Sc$_2$InSe (R3m, #160) by r2SCAN => μ_0M_s 0.016 T, spin polarization at E$_F$ -18 %
Fe3Sb2 (C2/m) by r2SCAN+rVV10 (remark: the magnetic order is undecided) => μ_0M_s 0.97 T, absolute value of the spin polarization at E$_F$ 44 %, min(E$_{non}$-FM) − E$_{FM}$ 0.0 meV per magnetic atom
Cs$_5$V$_2$Cl$_{12}$ (P-1, #2) by r2SCAN+U+rVV10 => μ_0M_s 0.050 T, spin polarization at E$_F$ 100 %
Ca$_8$InGa$_2$ (C2/m, #12) by r2SCAN => μ_0M_s 0.027 T, spin polarization at E$_F$ 52 %
UHSeS (R3m) by r2SCAN+rVV10 => μ_0M_s 0.15 T
KLiUBr6 (P-31c) by r2SCAN+U => μ_0M_s 0.073 T
ZrRu5Ga4 (P4/mmm) by r2SCAN => μ_0M_s 0.065 T, spin polarization at E$_F$ -24 %
Sc2Mn3Fe (Cmcm) by r2SCAN => μ_0M_s 0.42 T, spin polarization at E$_F$ -1 %
K3NpTi2O8 (P-3m1) by r2SCAN+U => μ_0M_s 0.10 T